DFT results

## monoclinic C9H8O2S (P21)
r2SCAN + spin-orbit coupling results
spin splitting ΔEVB: 0.00 meV
magnitude of the conduction-band spin splitting: 0.00 meV

## Ag2CuTaS4 (Pmn21)
r2SCAN + spin-orbit coupling results
spin splitting ΔEVB: 14 meV
spin-splitting parameter α of the valence band: 0.21 eV Å
magnitude of the conduction-band spin splitting: 0.00 meV

## monoclinic Ga2SbTe4Cl7 (P21/c)
r2SCAN + spin-orbit coupling results
spin splitting ΔEVB: 0.00 meV
spin-splitting parameter α of the valence band: 0.00 eV Å
magnitude of the conduction-band spin splitting: 0.00 meV
conduction-band spin-splitting constant α: 0.00 eV Å

## monoclinic Cs2SrCu2Cl6 (C2/m)
r2SCAN + spin-orbit coupling results
spin splitting ΔEVB: 0.00 meV
spin-splitting parameter α of the valence band: 0.00 eV Å
magnitude of the conduction-band spin splitting: 0.00 meV
conduction-band spin-splitting constant α: 0.00 eV Å

## trigonal NaFeGaH6 (P312)
r2SCAN + spin-orbit coupling results
spin splitting ΔEVB: 72 meV
magnitude of the conduction-band spin splitting: 25 meV

## trigonal CsTlSnCl6 (P312)
r2SCAN + spin-orbit coupling results
spin splitting ΔEVB: 19 meV
magnitude of the conduction-band spin splitting: 0.00 meV

## monoclinic Ag2P3 (C2/m)
r2SCAN + spin-orbit coupling results
spin splitting ΔEVB: 0.00 meV
spin-splitting parameter α of the valence band: 0.00 eV Å
magnitude of the conduction-band spin splitting: 0.00 meV
conduction-band spin-splitting constant α: 0.00 eV Å

## orthorhombic BaBe2(BO3)2 (Fddd)
r2SCAN + spin-orbit coupling results
spin splitting ΔEVB: 0.00 meV
spin-splitting parameter α of the valence band: 0.00 eV Å
magnitude of the conduction-band spin splitting: 0.00 meV
conduction-band spin-splitting constant α: 0.00 eV Å

## Ca6Al7O16F (I-42d)
r2SCAN + spin-orbit coupling results
spin splitting ΔEVB: 0.00 meV
magnitude of the conduction-band spin splitting: 0.00 meV

## monoclinic K2Cu2PdCl6 (C2/m)
r2SCAN + spin-orbit coupling results
spin splitting ΔEVB: 0.00 meV
spin-splitting parameter α of the valence band: 0.00 eV Å
magnitude of the conduction-band spin splitting: 0.00 meV
conduction-band spin-splitting constant α: 0.00 eV Å

## trigonal Rb2Zr(PO4)2 (P-3)
r2SCAN + spin-orbit coupling results
spin splitting ΔEVB: 0.00 meV
spin-splitting parameter α of the valence band: 0.00 eV Å
magnitude of the conduction-band spin splitting: 0.00 meV
conduction-band spin-splitting constant α: 0.00 eV Å

## Ra3P2S8 (P-3m1)
r2SCAN + spin-orbit coupling results
spin splitting ΔEVB: 0.00 meV
spin-splitting parameter α of the valence band: 0.00 eV Å
magnitude of the conduction-band spin splitting: 0.00 meV
conduction-band spin-splitting constant α: 0.00 eV Å